{"formula": "Co1 Fe1 Si1 V1", "sg": "#216", "xc": "DFT (r2SCAN)", "elastic modulus c11 [GPa]": 339, "elastic modulus c12 [GPa]": 193, "elastic modulus c44 [GPa]": 153}